First-principles data

Compound; Space group; Method; Remark; Result
Ti2CN; R-3m; PBEsol; -; unit cell volume (hexagonal axes, Z = 3) 115.0 Å³
Ba2La2CuO6; I4/mmm; PBEsol; -; "unit cell volume 367.4 Å³; number of atoms in the cell 22"
monoclinic C5CaThY2; No. 10; r2SCAN; -; unit cell volume (Z = 2) 302.4 Å³
rock-salt CHf; -; r2SCAN; -; "unit cell volume 99.92 Å³; number of atoms in the cell 8"
FeAlO3; R32; rigid-ion Morse (force field); not the ground state; "unit cell volume (hexagonal axes) 266.5 Å³; number of atoms in the cell 30; volume per atom 8.884 Å³"
tetragonal Cl3CoK; No. 123; r²SCAN+rVV10; -; "unit cell volume 109.8 Å³; number of atoms in the cell 5"
Sc4IrRh3Pt4Zn4; P-43m; PET-OMat-S (machine-learned potential); -; unit cell volume (16 atoms) 249.9 Å³
ScInN2; R-3m; PET-OMat-S+D3(BJ) (machine-learned potential); -; "unit cell volume (hexagonal axes) 143.5 Å³; number of atoms in the cell 12"
As; Pm-3m; rVV10; -; "unit cell volume (1 atom) 21.28 Å³; volume per atom 21.28 Å³"
GaAl2SbAs2; P3m1; TPSS; -; "unit cell volume (6 atoms) 152.7 Å³; volume per atom 25.44 Å³"
BaSrSi2O6; C2/c; r2SCAN; -; "unit cell volume (40 atoms) 581.2 Å³; volume per atom 14.53 Å³"
orthorhombic CaMgSe2; No. 63; PBEsol; -; unit cell volume (Z = 4) 399.0 Å³
cubic BaKO6Ta2; No. 225; r2SCAN; -; unit cell volume (40 atoms) 528.4 Å³
Sc4Zr5; I4/mmm; PET-OMAD-S (machine-learned potential); -; unit cell volume (18 atoms) 408.0 Å³
tetragonal SeSiTh; No. 139; r2SCAN; -; unit cell volume (12 atoms) 284.3 Å³
tetragonal O2V; No. 87; PET-OMat-S (machine-learned potential); doubtful: it relaxed to a cell whose proportions differ from the given one's by over 8%; "unit cell volume 303.7 Å³; number of formula units Z 8; volume per atom 12.65 Å³"
trigonal Co3Cu8Ni; No. 164; EAM (force field); -; "unit cell volume 138.9 Å³; number of formula units Z 1"
tetragonal B2GeIr5Mg2; No. 127; r2SCAN; -; "unit cell volume (20 atoms) 258.4 Å³; volume per atom 12.92 Å³"
tetragonal AgAuCl6Cs2; No. 139; PBEsol; -; unit cell volume (20 atoms) 568.0 Å³
tetragonal BiNaO6Zr2; No. 123; SevenNet-l3i5 (machine-learned potential); -; "unit cell volume 143.4 Å³; number of formula units Z 1"
hexagonal BiC2Sc4Zn; No. 187; r2SCAN; -; "unit cell volume 144.6 Å³; number of atoms in the cell 8; volume per atom 18.07 Å³"
tetragonal BaMnP; No. 129; HSE06; doubtful: it relaxed to a cell whose proportions differ from the given one's by over 8%; "unit cell volume 174.5 Å³; number of formula units Z 2"
TiVO4; Pnc2; HSE06; -; unit cell volume (Z = 2) 117.9 Å³
orthorhombic Al6Mo; No. 63; r2SCAN; -; unit cell volume (Z = 4) 464.0 Å³
Ce2PI2; P-3m1; r²SCAN+rVV10; -; "unit cell volume 170.7 Å³; number of atoms in the cell 5; volume per atom 34.13 Å³"
orthorhombic CGe3Si2; No. 44; r2SCAN; -; "unit cell volume 214.5 Å³; number of atoms in the cell 12"
La2N3; P-3m1; OFR2; -; "unit cell volume 83.73 Å³; number of atoms in the cell 5"
monoclinic BiPd2S6Zr; No. 14; r²SCAN+rVV10; -; "unit cell volume (80 atoms) 1649 Å³; volume per atom 20.61 Å³"
orthorhombic CuIrNbRu; No. 47; PBEsol; -; "unit cell volume 55.83 Å³; number of atoms in the cell 4"
monoclinic Al2GaPSb2; No. 8; PBE; -; unit cell volume (Z = 2) 319.9 Å³
orthorhombic Bi2O5Sr2; No. 62; HSE06+D3; -; "unit cell volume (36 atoms) 650.5 Å³; volume per atom 18.07 Å³"
FeIn4; Im-3m; MS0; -; "unit cell volume 222.9 Å³; number of atoms in the cell 10"